First-principles data

[DFT-PBEsol] CdHg3SSe3 (Pm, #6): unit cell volume = 222.2 Å³, number of formula units Z = 1
[r2SCAN+rVV10] Rb2LiCuMg2Te3Se (P1): cell volume V (Z = 1) = 291.1 Å³, volume per atom = 29.11 Å³
[DFT-PBEsol] BaPbNb2O6 (P4/mmm, #123): cell volume V = 133.4 Å³, number of atoms in the cell = 10
[DFT-r2SCAN] Ca3LaH9 (Cm, #8): unit cell volume = 996.1 Å³, number of formula units Z = 6, volume per atom = 12.77 Å³
[PET-OMat-S (machine-learned potential)] NbCo3 (P63/mmc, #194): cell volume V = 96.61 Å³, number of atoms in the cell = 8, volume per atom = 12.08 Å³
[DFT-PBE] Zn2TeSe (P-4m2): cell volume = 106.0 Å³, number of formula units Z = 1
[DFT-PBEsol] Fe8GaSn5Ge2 (I4/mmm, #139): unit-cell volume = 432.0 Å³, number of formula units Z = 2
[DFT-PBEsol] SbTlSe2 (R-3m, #166): volume of the unit cell (hexagonal axes, 12 atoms) = 330.3 Å³
[DFT-r2SCAN] Al2SiS (I-42d): unit cell volume (Z = 4) = 345.1 Å³
[DFT-r2SCAN] Ba2YNbO6 (Pn-3, #201): unit-cell volume = 605.6 Å³, number of formula units Z = 4
[DFT-r2SCAN] VFeIrGa (F-43m, #216): cell volume (16 atoms) = 210.7 Å³
[DFT-PBEsol] FrNa2AsO4 (I-42m, #121): unit cell volume = 274.9 Å³, number of atoms in the cell = 16
[DFT-PBEsol] Ag3LaAs2 (P-3m1): unit cell volume = 120.4 Å³, number of formula units Z = 1
[r2SCAN+rVV10] Nb3Rh2In2 (I4/mmm, #139): unit cell volume = 247.8 Å³, number of atoms in the cell = 14
[vdW-DF3-opt1] Ti6GaN (R-3): unit cell volume (hexagonal axes, 24 atoms) = 355.7 Å³, volume per atom = 14.82 Å³
[DFT-r2SCAN] Ti2W2CN (I-4m2): volume of the unit cell = 150.2 Å³, number of formula units Z = 2